First-principles data

We ran r²SCAN+SOC on holes in BaIrIn<sub>4</sub> (space group Pmma) (remark: The undoped crystal's own electrons and holes change the coefficient by 10 μV/K or more up to 10²⁰ per cm³ at 300 K, up to 10²¹ at 600 K and up to 10²¹ at 900 K, and the second set's often at heavier doping and lower temperature too. Those values hang on the overlap, and on giving electrons and holes the same relaxation time. HSE06 gives these bands no gap) and found that its 600 K Seebeck coefficient when doped to 1e+18 carriers per cubic centimeter is 13 uV/K, its 600 K Seebeck coefficient when doped to 1e+19 carriers per cubic centimeter is 13 uV/K, its 600 K Seebeck coefficient when doped to 1e+20 carriers per cubic centimeter is 13 uV/K and its 600 K Seebeck coefficient when doped to 1e+21 carriers per cubic centimeter is 10 uV/K.

When electrons in ScMo<sub>2</sub>O<sub>7</sub>F (space group P2/c) is calculated with HSE06+SOC, the 600 K Seebeck coefficient when doped to 1e+18 carriers per cubic centimeter is -662 uV/K, the 600 K Seebeck coefficient when doped to 1e+19 carriers per cubic centimeter is -464 uV/K, the 600 K Seebeck coefficient when doped to 1e+20 carriers per cubic centimeter is -266 uV/K and the 600 K Seebeck coefficient when doped to 1e+21 carriers per cubic centimeter is -82 uV/K.

We ran r²SCAN+SOC on holes in Sr<sub>3</sub>InP<sub>3</sub> (space group Pnma) (remark: The undoped crystal's own electrons and holes change the coefficient by 10 μV/K or more up to 10¹⁸ per cm³ at 900 K, and the second set's often at heavier doping and lower temperature too. Those values hang on the gap, and on giving electrons and holes the same relaxation time. r2SCAN usually makes a gap too narrow. HSE06 gives these bands a gap of 1.42 eV) and found that its 600 K Seebeck coefficient when doped to 1e+18 carriers per cubic centimeter is 582 uV/K, its 600 K Seebeck coefficient when doped to 1e+19 carriers per cubic centimeter is 385 uV/K, its 600 K Seebeck coefficient when doped to 1e+20 carriers per cubic centimeter is 205 uV/K and its 600 K Seebeck coefficient when doped to 1e+21 carriers per cubic centimeter is 95 uV/K.

We ran r²SCAN+SOC on electrons in C-type lanthanum(III) oxide and found that its 600 K Seebeck coefficient when doped to 1e+18 carriers per cubic centimeter is -537 uV/K, its 600 K Seebeck coefficient when doped to 1e+19 carriers per cubic centimeter is -340 uV/K and its 600 K Seebeck coefficient when doped to 1e+20 carriers per cubic centimeter is -157 uV/K.